Computed values

When tetragonal neodymium iron silicide (NdFe2Si2) (I4/mmm, No. 139) is calculated with r²SCAN, the unscreened plasma energy of free electrons is 3.84 eV, the least unscreened plasma energy over polarisations is 3.49 eV, the lowest plasmon is 16.01 eV, the sunlight absorbed by an opaque piece is 48 %, the daylight through a 10 nm film is 33 % and the width of hyperbolic range is 0.00 eV.
We ran r²SCAN+rVV10 on P-4m2 AlInAs2(001) [zincblende (100)] on P63/mmc YCuO2(11-20) and found that its work of separation is 1.09 J/m², its shortest distance across is 2.18 Å and its interface dipole is 1.57 eV.
We ran r²SCAN+U on rhombohedral SrNi2TeO6 (R3, No. 146) (absolute temperature 300 K) and found that its frequency below which heat is carried (50%) is 49 cm-1 and its frequency below which heat is carried (90%) is 126 cm-1.
We ran G₀W₀@r²SCAN on W3Al2Si4 (C2) and found that its lifetime of electrons at 2 eV by G0W0 is 12.2 fs, its inelastic mean free path of electrons at 2 eV by G0W0 is 3.0 nm, its inelastic mean free path of electrons at 5 eV by G0W0 is 1.28 nm, its lifetime of holes at 2 eV by G0W0 is 7.9 fs and its inelastic mean free path of holes at 2 eV by G0W0 is 1.7 nm.
When electrons as charge carriers in tetragonal Cu2HgSiS4 (I-42m, No. 121) is calculated with r²SCAN+SOC (remark: The undoped crystal's own electrons and holes change the coefficient by 10 μV/K or more up to 10¹⁸ per cm³ at 900 K, and the second set's often at heavier doping and lower temperature too. Those values hang on the gap, and on giving electrons and holes the same relaxation time. r2SCAN usually makes a gap too narrow. HSE06 gives these bands a gap of 1.56 eV), the Seebeck coefficient at 600 K (doping 1e+18 per cm³) is -384 μV/K, the Seebeck coefficient at 600 K (doping 1e+19 per cm³) is -202 μV/K and the Seebeck coefficient at 600 K (doping 1e+20 per cm³) is -99 μV/K.
When tetragonal Ni-Pd-Ga compound Ni2PdGa (P4/mmm, No. 123) is calculated with r²SCAN+SOC, the orbital moments (spins along c, Ni) is 0.031 μB, the orbital moments (spins along c, Pd) is 0.004 μB and the orbital moments (spins along a, Ni) is 0.032 μB.
When trigonal LaIrSbO6 (P312, No. 149) is calculated with r²SCAN shifted to the HSE06 gap, the refractive index at long wavelengths is 2.25, the electronic permittivity is 5.07, the refractive index at 589 nm is 2.24, the birefringence at long wavelengths is 0.335, the birefringence at 589 nm is 1.366 and the onset of direct absorption at 1 per μm is 1.67 eV.
When P-6m2 MoP(10-11) on R-3m KBiS2(10-14) is calculated with r²SCAN+rVV10, the shortest distance across is 2.40 Å.
We ran r²SCAN on tetragonal Er-Ni-In compound ErNi9In2 (P4/mbm, No. 127) and found that its mean Bader charge (Er) is 1.66 e, its mean Bader charge (Ni) is -0.28 e and its mean Bader charge (In) is 0.41 e.
We ran r²SCAN+D3(BJ) on monoclinic V2ReS3Se3 (Cm, No. 8) (constrained to the Mo2ReS3Se3 lattice) and found that its largest spin moment on one atom is 0.744 μB.
When orthorhombic Yb-Ir-Ga compound Yb3Ir3Ga8 (Immm, No. 71) is calculated with r²SCAN (remark: metallic, and in good metals electrons carry most of the heat), the bulk over shear modulus is 1.83, the longitudinal sound speed is 3.91 km/s, the transverse sound speed is 2.20 km/s, the mean sound speed is 2.45 km/s, the Debye temperature is 279 K and the minimum lattice thermal conductivity is 0.68 W/(m K).
We ran r²SCAN+rVV10 and r²SCAN on orthorhombic barium strontium magnesium phosphide (BaSrMgP2) (Cmc2_1, No. 36) and found that its strongest infrared line is 301 cm-1, its strongest infrared line's intensity is 498 km/mol, its total infrared intensity is 2605 km/mol and its highest polar longitudinal frequency is 350 cm-1.
When monoclinic ordered Hf0.5Ti0.5Au (C2/m, No. 12) (uniaxial ε_[100] = +3.6%, ε⊥ = 0) is calculated with HSE06, the magnetic moment is 0.41 μB/atom.
We ran r²SCAN with HSE06 band edges on Al on the Zn site (AlZn) in wurtzite zinc(II) oxide (at the chemical potential limit most favorable to the defect) (remark: further charges may be stable) and found that its formation energy with Fermi level at valence band top (charge +1) is -2.33 eV.
When RuSbS (P21/c) is calculated with r²SCAN, the bulk over shear modulus is 1.47, the longitudinal sound speed is 5.97 km/s, the transverse sound speed is 3.56 km/s, the mean sound speed is 3.95 km/s, the Debye temperature is 444 K and the minimum lattice thermal conductivity is 1.0 W/(m K).
We ran r²SCAN on Hf3Ru2 (P4/mmm) and found that its electrons per atom (filled shells, Hf 5d) is 2.9, its band centre from the Fermi level (filled shells, Hf 5d) is -2.41 eV, its electrons per atom (filled shells, Ru 4d) is 7.4 and its band centre from the Fermi level (filled shells, Ru 4d) is -2.78 eV.